Computed values

DFT-r2SCAN run on Hf7Rh2B11 (Pmmm) finished: unit cell volume (Z = 4) = 887.2 Å³, volume per atom = 11.09 Å³
DFT-PBEsol run on RbSbTe2 (R3m) finished: volume of the conventional unit cell (hexagonal axes, 12 atoms) = 437.5 Å³, volume per atom = 36.46 Å³
r2SCAN+rVV10 run on BaMnSb2 (Imm2) finished: volume of the unit cell = 488.8 Å³, number of atoms in the cell = 16
DFT-r2SCAN run on CsRb2ReO4 (I-4) finished: conventional cell volume (16 atoms) = 353.4 Å³
DFT-r2SCAN run on NiNb29N50 (Amm2) finished: cell volume (Z = 2) = 2043 Å³
r2SCAN+U run on BiMnSnO6 (Pc) finished: volume of the conventional unit cell = 217.8 Å³, number of formula units Z = 2, volume per atom = 12.10 Å³
DFT-r2SCAN run on Al2GeSiO7 (Cm) finished: conventional cell volume (Z = 2) = 229.4 Å³, volume per atom = 10.43 Å³
DFT-PBEsol run on ZnSiN2 (I-42d) (remark: doubtful: it relaxed to a cell whose proportions differ from the given one's by over 8%) finished: volume of the unit cell (16 atoms) = 163.7 Å³
DFT-PBE run on NiWF6 (R-3) (remark: doubtful) finished: cell volume V (hexagonal axes) = 332.7 Å³, number of atoms in the cell = 24, volume per atom = 13.86 Å³
GFN1-xTB (tight binding) run on SiGeC2 (P-4m2) finished: cell volume (4 atoms) = 47.08 Å³, volume per atom = 11.77 Å³
HSEsol run on L10 MnPd (P4/mmm) finished: unit cell volume = 29.88 Å³, number of formula units Z = 1, volume per atom = 14.94 Å³
r2SCAN+rVV10 run on Rb2BeI4 (P2_1/m) finished: cell volume = 558.6 Å³, number of atoms in the cell = 14
MACE-MPA-0 (machine-learned potential) run on MgCdZnO3 (P3m1) finished: cell volume V (6 atoms) = 82.65 Å³
PET-OMat-S (machine-learned potential) run on HfTi2N3 (I4/mmm) finished: cell volume = 125.3 Å³, number of formula units Z = 2
optPBE-vdW run on TiIrCu2 (P4/nmm) finished: volume of the conventional unit cell = 111.8 Å³, number of formula units Z = 2
r2SCAN+rVV10 run on Cu2AlBr6 (Ibam) finished: unit cell volume = 1036 Å³, number of formula units Z = 4, volume per atom = 28.79 Å³
DFT-PBEsol run on Bi4AsO4I (C2/m) finished: cell volume = 391.4 Å³, number of formula units Z = 2
DFT-r2SCAN run on CsK2Li3Se3O12 (Imm2) (remark: doubtful: the cell's symmetry or starting geometry may have kept it from a lower structure) finished: unit cell volume = 784.5 Å³, number of formula units Z = 2
HSE12s run on ZrCuInAl (Pmmm) finished: unit cell volume = 72.13 Å³, number of formula units Z = 1
DFT-r2SCAN run on Ba2Tl3Ga (P3m1) finished: unit-cell volume (6 atoms) = 197.0 Å³
PBE+D3(BJ) run on WMoSSe3 (P3m1) finished: conventional cell volume (6 atoms) = 114.7 Å³
DFT-HSE06 run on MoIrNiZn (I-4m2) finished: unit-cell volume = 106.1 Å³, number of atoms in the cell = 8, volume per atom = 13.26 Å³
DFT-PBEsol run on NiPd2CuSn4 (C2/m) finished: unit cell volume (Z = 2) = 297.5 Å³
PET-OMAD-S (machine-learned potential) run on MgAl2Te4 (Ama2) finished: volume of the conventional unit cell (Z = 4) = 886.2 Å³, volume per atom = 31.65 Å³